formula  space group  system  method  remark  result
ZrSeS on MoS2  -  -  r2SCAN+rVV10 with HSE06 band edges  this method failed a lab check: barrier for holes  valence band discontinuity ΔEv (positive if higher in MoS2) 0.007 eV
rhombohedral Zr5Al2Si3  R-3m  -  HSE06 hybrid DFT  -  calculated band gap 0.00 eV
4H-stannic sulfide  -  temperature: 300, mass of: Sn, mass: 207.2  Boltzmann equation in r2SCAN+rVV10, with Sn's mass set to 207.2  -  off-diagonal share of the phonon thermal conductivity at 300 K from r2SCAN Boltzmann transport with one atomic species assigned a different mass 0.71 %; four-phonon scattering fraction for heat-carrying modes at 300 K from the Boltzmann transport equation with r2SCAN and an altered atomic mass for one element 4.6 %; κ-weighted median phonon MFP at 300 K with mass substitution on one element (Boltzmann transport, r2SCAN meta-GGA) 66.1 nm; BTE-calculated LTC along the a axis at 300 K using r2SCAN with one element assigned a different mass 14.59 W/m·K; r2SCAN lattice thermal conductivity κ_lat in the b direction at 300 K from the Boltzmann transport equation with one element's mass altered 14.59 W/m·K; κph ∥ c (300 K, phonon BTE, DFT-r2SCAN, modified mass for one element) 1.58 W/m·K
monoclinic NiVO4  C2/m  T/K = 600  r2SCAN+U  -  median mean free path Λ of thermal energy carriers 19 nm; median speed of heat-carrying phonons 3.6 km/s; thermal-conductivity-weighted median phonon lifetime 4.8 ps
orthorhombic Mo5Pt3  Cmmm  -  DFT (PBEsol)  -  formation energy from the elements -0.22 eV atom⁻¹
monoclinic Y4AuSe2S  P2/m  -  r2SCAN meta-GGA  -  first-neighbor distance r(Y–S) 2.83 Å; first-neighbor distance r(Y–Au) 2.84 Å; first-neighbor distance r(Y–Se) 2.92 Å
YZn/6H-SiC (000-1) contact  -  -  r2SCAN meta-GGA  -  specific interfacial energy 1.52 J/m^2
tetragonal BaCuTeF  P4/nmm  -  PBE+D3  -  formation energy from the elements -1.94 eV atom⁻¹
A15 trivanadium silicide  -  -  PBEsol+DMFT  -  maximum dynamically screened moment of a d shell in the paramagnetic state 0.299 Bohr magnetons; largest unscreened (instantaneous) d-shell local moment 1.873 Bohr magnetons; quasiparticle mass renormalization 1.304
orthorhombic Hf2AgN  Cmcm  -  r2SCAN meta-GGA  -  second-order elastic constant C44 98.7 GPa; second-order elastic constant C55 101 GPa; second-order elastic constant C66 30.1 GPa
orthorhombic Pb6LaO7Br  Cmcm  -  r2SCAN+rVV10  -  first-neighbor distance r(Pb–O) 2.17 Å; first-neighbor distance r(La–O) 2.53 Å; first-neighbor distance r(Pb–Br) 3.31 Å
TiRu2Sb  P4/mmm  -  PET-MAD-S 1.6 (machine-learned potential)  -  wavenumber of the lowest-lying optical phonon at the Brillouin zone centre (negative if imaginary) 93.31 cm-1
orthorhombic Ca3Al2N4  Pnnm  -  r2SCAN meta-GGA  -  second-order elastic constant C44 89.5 GPa; second-order elastic constant C55 92.6 GPa; second-order elastic constant C66 91.4 GPa
trigonal AgScP2Se6  P-31c  -  r2SCAN+rVV10  -  root-mean-square displacement of silver along the c axis at 298 K 0.267 Å; 298 K rms displacement ⟨u_⊥c²⟩^(1/2) of silver atoms 0.250 Å; root-mean-square displacement of scandium along the c axis at 298 K 0.133 Å; 298 K rms displacement ⟨u_⊥c²⟩^(1/2) of scandium atoms 0.105 Å; root-mean-square displacement of phosphorus along the c axis at 298 K 0.114 Å; 298 K rms displacement ⟨u_⊥c²⟩^(1/2) of phosphorus atoms 0.100 Å
Ta3VGe2C2  P3m1  -  r2SCAN meta-GGA  -  plasma frequency 4.30 eV; RMS Fermi velocity 5.12 ×10⁵ m/s; figure of merit ρ0λ 15.2 ×10⁻¹⁶ Ω m²; lowest free-carrier plasma energy 4.00 eV; ωp,max 4.45 eV; ρλ product along the best axis 14.3 ×10⁻¹⁶ Ω m²
tetragonal Cu2AuIn  P4/mmm  -  r2SCAN meta-GGA  -  mean atomic volume 15.3 Å3/atom
K2LiCuF6  Fm-3m  -  r2SCAN meta-GGA  -  first-neighbor distance r(Cu–F) 1.90 Å; first-neighbor distance r(Li–F) 2.05 Å; first-neighbor distance r(K–F) 2.79 Å
tetragonal Sr2In7Ge  P-4m2  -  r2SCAN meta-GGA  -  partial DOS of Sr 4d states at EF per eV and Sr atom 0.13; partial DOS of In 5s states at EF per eV and In atom 0.036; partial DOS of In 5p states at EF per eV and In atom 0.16; partial DOS of Ge 4s states at EF per eV and Ge atom 0.088; partial DOS of Ge 4p states at EF per eV and Ge atom 0.24
trigonal Y2PdPt3Ga2  P3m1  -  r2SCAN meta-GGA  metallic, and in good metals electrons carry most of the heat  electronic thermal conductivity from the Wiedemann–Franz law at 300 K 33 W/m·K; B/G ratio 2.99; vl 4.15 km/s; transverse sound velocity 1.99 km/s; average acoustic velocity 2.24 km/s; Debye temperature 252 K; minimum lattice thermal conductivity κ_min 0.64 W/m·K
FeNiZn2  P4/mmm  -  SevenNet-0 (machine-learned potential)  doubtful: it relaxed to a cell whose proportions differ from the given one's by over 8%  wavenumber of the lowest-lying optical phonon at the Brillouin zone centre (negative if imaginary) 102.5 cm-1
Sc2Te3 (001) (Fddd)/AgAlO2 (10-10) (P6_3/mmc) heterojunction  -  -  r2SCAN+rVV10 with HSE06 band edges  -  valence band discontinuity ΔEv (positive if higher in Sc2Te3) 2.44 eV; conduction band discontinuity ΔEc (positive if higher in Sc2Te3) -0.10 eV
tetragonal Y2MnPdC  P4/mmm  -  r2SCAN meta-GGA  -  modulus of elasticity in shear 57.8 GPa; elastic modulus (E) 145 GPa; Poisson ratio (ν) 0.26; crystal density 6.23 g cm⁻³; modulus of hydrostatic compression 100 GPa; A^U 0.63
monoclinic Fr2GeB4O9  C2  -  r2SCAN shifted to the HSE06 gap  -  refractive index along the b axis at 589 nm 1.63; principal refractive index at 589 nm (axis close to the bc-plane normal) 1.64; n (λ = 589 nm, E at 3° to c) 1.66
monoclinic Co2Ge3O8  C2/m  (110) facet, slab thickness = 14.7 Å  r2SCAN meta-GGA  -  surface electron affinity χ 4.66 eV